Calculated properties

## triclinic HoWO$_4$Br (space group P$\bar{1}$)
r2SCAN results
remark: 4f levels left out
E_above_hull: 0.0 meV atom⁻¹
mass density: 6.61 g cm⁻³
ΔH$_f$ (incl. SOC): -2.741 eV per atom

## Mn4CoNi3Ge4 (space group Pm)
r2SCAN results
Ge 4s electron count per atom (filled states): 1.5
band center ε_4s − E$_F$ of occupied Ge states: -9.83 eV
Ge 4p electron count per atom (filled states): 3.4
band center ε_4p − E$_F$ of occupied Ge states: -4.15 eV

## ZrNi2Al5 (space group I4/mmm)
r2SCAN results
remark: metallic, and in good metals electrons carry most of the heat
carrier thermal conductivity at 300 K according to the Wiedemann–Franz law: 52 W m⁻¹ K⁻¹
ratio of bulk to shear moduli (K/G): 1.38
P-wave velocity V$_P$: 7.23 km s⁻¹
shear wave velocity: 4.39 km s⁻¹
mean sound velocity v$_m$: 4.85 km s⁻¹
Debye temp.: 593 K
minimum lattice thermal conductivity: 1.5 W m⁻¹ K⁻¹

## orthorhombic ScCu$_6$Zn$_6$ (space group Immm)
r2SCAN results
Sc 3d electron count per atom (filled states): 2.1
band center ε_3d − E$_F$ of occupied Sc states: -1.92 eV
Cu 3d electron count per atom (filled states): 9.8
band center ε_3d − E$_F$ of occupied Cu states: -3.30 eV
Zn 3d electron count per atom (filled states): 10
band center ε_3d − E$_F$ of occupied Zn states: -7.53 eV

## monoclinic Tl$_2$BiSbTe$_4$ (111) (space group P2/m)
r2SCAN+rVV10 results
surface IP: 4.60 eV

## amorphous Mg$_{0.7}$B$_{0.3}$O$_{0.99}$N$_{0.11}$/GaN insulator-semiconductor interface
r2SCAN with hybrid band edges results
remark: a learned potential made the glass
valence-band offset ΔE$_v$ (barrier for holes from the semiconductor into the insulator): 1.508 eV

## tetragonal Li$_{10}$Mg$_4$O$_9$ (space group P4$_2$/nmc)
r2SCAN results
bulk elastic modulus: 99 GPa

## rhombohedral BiSn$_3$Te$_4$ (01$\bar{1}$8) (space group R$\bar{3}$m)
r2SCAN+rVV10 results
E$_{surf}$: 0.33 J/m²

## tetragonal Pd$_5$SnAs (100) (space group P4/mmm), outermost layer half a plane of Pd$_2$Sn, subsurface Pd$_3$As
r2SCAN results
displacement of surface palladium atoms away from the middle of the slab: -0.17 Å
displacement of surface tin atoms away from the middle of the slab: -0.12 Å

## tetragonal Tl$_2$CuMnCl$_6$ (space group I4/m)
HSE06 results
calculated band gap: 1.61 eV

## cubic Sc$_{12}$Co$_6$In (111) (space group Im$\bar{3}$)
r2SCAN results
E$_{surf}$: 1.47 J/m²

## monoclinic La$_2$Rh$_6$Sb (space group C2/m)
r2SCAN results
Sb 5s electron count per atom (filled states): 1.4
band center ε_5s − E$_F$ of occupied Sb states: -10.50 eV
Sb 5p electron count per atom (filled states): 3.2
band center ε_5p − E$_F$ of occupied Sb states: -4.10 eV

## Cu₂ZnTiTe₄ (space group P4̄2m), temperature: 600, bands: hse06, carriers: holes, doping: 19
strained cells' levels (r2SCAN, without spin-orbit coupling) results
hole deformation potential: 1.2 eV

## hexagonal AlS (aluminium monosulfide) (space group P6$_3$/mmc)
HSE06+BSE results
binding energy E$_b$ of the lowest-energy direct exciton: 0.404 eV
lowest bright exciton energy: 2.829 eV
refractive index at 589 nm including excitonic effects: 2.777

## HgPb2Cl4 (space group C2/m), on the lattice of HgPb2Br4
LDA results
calculated band gap: 2.01 eV

## CuMg(SeO4)2 (space group P21/c), at 300 K
r2SCAN results
median mean free path of heat-carrying phonons: 31 nm
median group velocity of heat-carrying phonons: 2.6 km s⁻¹
median lifetime of heat-carrying phonons: 11 ps

## tetragonal BaAg$_2$Ga$_2$ (space group P4/nmm)
r2SCAN results
ρ × λ (worst axis): 28.9 ×10⁻¹⁶ Ω m²

## cubic Rb$_2$LiGaF$_6$ (space group Fm$\bar{3}$m)
HSE06+BSE results
binding energy E$_b$ of the lowest-energy direct exciton: 2.348 eV
lowest bright exciton energy: 6.963 eV
refractive index at 589 nm including excitonic effects: 1.530

## tetragonal SrBe$_2$N$_2$ (space group I4/mcm), Li$_\text{Be}$
r2SCAN with HSE06 band edges results
remark: further charges may be stable
ZPL energy for electron capture by the 0 charge state: 2.05 eV
Franck–Condon relaxation energy on electron trapping by the 0 charge state: 0.55 eV
mean phonon energy ħω for electron capture at q = 0: 80 meV
HR factor S, lower limit (e⁻ capture, charge state 0): 6.9
classical barrier for nonradiative electron capture in the 0 charge state: 1.02 eV
PL peak position for radiative electron capture by the 0 charge state: 1.50 eV

## triclinic CuH$_8$C$_{10}$O$_4$F$_6$ (space group P$\bar{1}$)
r2SCAN+rVV10 results
Cu magnetic moment: 0.65 Bohr magnetons

## orthorhombic Sc$_3$MgO (space group Cmmm)
r2SCAN results
bulk elastic modulus: 84 GPa

## tetragonal PtAlCrO$_6$ (space group P4$_2$nm), at 300 K
r2SCAN results
remark: metallic, and in good metals electrons carry most of the heat; the lattice part leaves out scattering by electrons, so may be too high
a-axis phonon thermal conductivity κ$_{ph}$: 28 W m⁻¹ K⁻¹
lattice contribution to the b-axis thermal conductivity: 28 W m⁻¹ K⁻¹
LTC along the c-axis: 38 W m⁻¹ K⁻¹

## tetragonal MnPd$_9$Al$_2$ (space group P4/mmm)
r2SCAN results
Mn magnetic moment: 4.13 Bohr magnetons

## triclinic BaAu$_2$SiSe$_3$S (space group P1), conduction-band electrons
r2SCAN + SOC results
Seebeck coefficient (1e+18 cm⁻³ doping, 300 K): -339 uV/K
Seebeck coefficient (1e+19 cm⁻³ doping, 300 K): -156 uV/K
Seebeck coefficient (1e+20 cm⁻³ doping, 300 K): -46 uV/K